First-principles data

| Crystal | Space group | Case | Functional | Remark | Computed band gap [eV] | observed |
|---|---|---|---|---|---|---|
| orthorhombic LiSi2Sb3 | #44 | - | PBEsol | - | 0.00 | - |
| rhombohedral BaAlBO4 | #146 | - | HSE06 | - | 6.06 | - |
| orthorhombic YWN3 | #40 | (100) face, slab thickness = 3.7 Å | HSE06 | - | 2.39 | - |
| YInOS2 | P4/nmm | - | OFR2 | - | 1.29 | - |
| orthorhombic ordered Mg0.4Zn0.6O | #44 | - | DD-PBE0 | - | 4.13 | Mg0.4Zn0.6O (alloy, wurtzite, P63mc): optical gap 4.35 eV (film, 298 K, approximate, excitonic absorption edge, barrier layers, optical transmittance) |
| orthorhombic silicon | #63 | - | HSE06 | - | 1.85 | Si (cubic, Fd-3m): band gap 1.11 eV |
| tetragonal Fe4PS3 | #99 | - | r2SCAN | - | 0.00 | - |
| orthorhombic NiRuIr4 | #47 | - | HSE06 | - | 0.00 | - |
| orthorhombic CuAg2SbTe4 | #65 | - | PBEsol | - | 0.00 | - |
| trigonal Cu2Mo2Te5 | #149 | - | r2SCAN+rVV10 | - | 0.00 | - |
| orthorhombic Al3Sb2Se | #71 | at the lattice parameters of Sc3Sb2Se | HSE12s+SOC | - | 0.00 | - |
| rhombohedral CrSnS2 | #166 | - | PBEsol | not the ground state | 0.00 | - |
| rhombohedral Sr3In2O4Te2 | #166 | at 3 GPa | HSE12 | - | 0.00 | - |
| tetragonal YNiSiC | #129 | - | r2SCAN | - | 0.00 | - |
| triclinic Re4O9Cl8 | #2 | - | r2SCAN+rVV10 | - | 1.12 | - |
| orthorhombic NbAlRu | #51 | - | r2SCAN+D3(BJ)-ATM | - | 0.00 | - |